DFT-PBEsol run on cubic AlPtRhRu (F4̄3m) finished: unit cell volume = 225.0 Å³, number of atoms in the cell = 16
OFR2 run on lillianite (Bi₂Pb₃S₆) finished: unit cell volume = 1123 Å³, number of formula units Z = 4
optB86b-vdW run on orthorhombic F₄HgPb (Fddd) finished: unit cell volume = 769.0 Å³, number of formula units Z = 8
optB88-vdW run on In2Si2S3O3 (P1) finished: unit cell volume = 176.1 Å³, number of formula units Z = 1
DFT-PBE run on IrTe2 (C2/m) finished: unit cell volume (Z = 6) = 443.7 Å³, volume per atom = 24.65 Å³
DFT (r2SCAN) run on RbK2I3 (P-3m1) finished: unit cell volume (6 atoms) = 279.3 Å³
DFT (r2SCAN) run on orthorhombic CHf₃N₂ (Immm) finished: unit cell volume (12 atoms) = 142.8 Å³, volume per atom = 11.90 Å³
DFT (r2SCAN) run on Mg3Cd5SbN (P3m1) finished: unit cell volume = 1529 Å³, number of atoms in the cell = 80
DFT-PBEsol run on Zn2Cu2Sn3SiP8 (C2) finished: unit cell volume (32 atoms) = 658.5 Å³
DFT-PBEsol run on monoclinic CoIr₂PdSi₄ (Pm) finished: unit cell volume = 108.6 Å³, number of formula units Z = 1, volume per atom = 13.57 Å³
PET-OMAD-S (machine-learned potential) run on tetragonal Ga₂HgTe₄ (I4̄2m) finished: unit cell volume (Z = 2) = 433.1 Å³
r²SCAN+rVV10 run on orthorhombic CoSb₂Tb₅ (Pnma) finished: unit cell volume (32 atoms) = 834.2 Å³
DFT-PBEsol run on orthorhombic Se₃SrZr (Pnma) finished: unit cell volume = 498.6 Å³, number of atoms in the cell = 20
DFT-PBE run on CsSbS2 (P21/c) finished: unit cell volume (Z = 4) = 557.0 Å³
hybrid DFT (HSE06) run on monoclinic BaCu₂SeSiTe₃ (Cm) finished: unit cell volume (Z = 2) = 460.7 Å³
r²SCAN+U run on tetragonal AuF₃V₂ (I4/mmm) finished: unit cell volume (12 atoms) = 201.0 Å³, volume per atom = 16.75 Å³